Mg2HfV2O6 (space group Pnma) by r2SCAN+U → bulk modulus K 155 GPa
HfZrTi (space group P63/mmc, hexagonal) by r²SCAN → bulk modulus K 95 GPa
Cs(NH3)NH2 (space group Pnma, orthorhombic) by r²SCAN → bulk modulus K 14 GPa
Ce2Mo2C3 (space group C2/m) by r²SCAN → bulk modulus K 146 GPa
ScAl4P5 (space group I-4, tetragonal) by SevenNet-l3i5 (machine-learned potential) → bulk modulus K 83 GPa
VRh4Pt2 (space group C2/m, monoclinic) by r²SCAN → bulk modulus K 275 GPa
MgZnBe2Se4 (space group I-4, tetragonal) by DFT-LDA → bulk modulus K 71 GPa
Ga3OCl5 (space group P-1, triclinic) by r2SCAN+rVV10 → bulk modulus K 11 GPa
LaY2Si6N11 (space group P4bm) by r²SCAN → bulk modulus K 161 GPa
Ba3ScP3 (space group P21/c) by r2SCAN+rVV10 → bulk modulus K 40 GPa
Cs2ZrF6 (space group P-3m1) by r²SCAN → bulk modulus K 25 GPa
C11H18N4S3 (space group P21, monoclinic) by r2SCAN+rVV10 → bulk modulus K 11 GPa
Mn4Ni3PdCu8 (space group P4/mmm, tetragonal) by r²SCAN → bulk modulus K 152 GPa
LaGaSe2 (space group Pmn21, orthorhombic) by HISS → bulk modulus K 60 GPa
YCo4Sn2Ge4 (space group I-42m, tetragonal) by PET-OMat-S (machine-learned potential) → bulk modulus K 118 GPa
NbPd9Zn2 (space group P4/mmm, tetragonal) by r²SCAN → bulk modulus K 179 GPa